Calculated properties

monoclinic potassium iron disulfide (C2/c) by r²SCAN → net magnetic moment 0.00 μB per formula unit